Computed values

| Crystal | Symmetry | Functional | Result | measured |
|---|---|---|---|---|
| tetragonal PtGa5 | No. 140 | DFT (r2SCAN) | rigidity modulus 54 GPa; Young modulus 138 GPa | - |
| CsCl-type IrAl | - | DFT (r2SCAN) | rigidity modulus 131 GPa; Young modulus 335 GPa; Poisson's ratio 0.28; density ρ 13.6 g cm⁻³; modulus of hydrostatic compression 252 GPa; A_U 0.06 | density = 13.709 g/cm³ (X-ray) |
| Co2AlO4 | Imma | DFT (r2SCAN) | rigidity modulus 94 GPa; Young modulus 246 GPa | - |
| tetragonal Zn3Sb2 (trizinc diantimonide) | No. 113 | DFT (r2SCAN) | rigidity modulus 25.6 GPa; Young modulus 66.0 GPa; Poisson's ratio 0.29; density ρ 6.27 g cm⁻³; modulus of hydrostatic compression 51.5 GPa; A_U 0.46 | Zn3Sb2 (phase not stated): density = 6.327 g/cm³ |
| pyrite-type ruthenium diselenide | - | DFT (r2SCAN) | rigidity modulus 103 GPa; Young modulus 252 GPa | - |
| SrY2Al9 | R-3m | DFT (r2SCAN) | rigidity modulus 41.1 GPa; Young modulus 104 GPa; Poisson's ratio 0.27; density ρ 3.48 g cm⁻³; modulus of hydrostatic compression 74.3 GPa; A_U 0.50 | - |
| orthorhombic In2WO6 | No. 58 | DFT (r2SCAN) | rigidity modulus 47.7 GPa; Young modulus 127 GPa; Poisson's ratio 0.33; density ρ 7.05 g cm⁻³; modulus of hydrostatic compression 107 GPa; A_U 1.1 | - |
| rhombohedral KNiGa4As2 | No. 166 | DFT-PBEsol | rigidity modulus 33 GPa; Young modulus 83 GPa | - |